DFT results

crystal  space group  method  450 nm reflectance [%]  550 nm reflectance [%]  633 nm reflectance [%]  650 nm reflectance [%]
Sr4MgIn  P4/mmm  DFT-r2SCAN  41  57  66  68
PdAg2Au4  Cmmm  DFT-r2SCAN  53  65  70  71
SrSb2  P2_1/m  r2SCAN+rVV10  51  47  46  46
SrNi4Ga6  P-6m2  DFT-r2SCAN  46  61  66  67
CaIn2GaSn  Cmcm  DFT-r2SCAN  79  81  80  80
La2Rh4ZnAs3  P-4m2  DFT-r2SCAN  49  46  50  50
AuGe4Te5  I4/mmm  r2SCAN+rVV10  78  78  80  80
PdPtCuIn  I-4m2  DFT-r2SCAN  54  57  59  60
Ni2ZnP  Pnma  DFT-r2SCAN  43  47  50  50
GaRh5S8  F-43m  DFT-r2SCAN  41  41  46  46
SrIr2Zn5  Immm  DFT-r2SCAN  57  57  57  57
CaAu2Zn3  P6/mmm  DFT-r2SCAN  73  78  83  84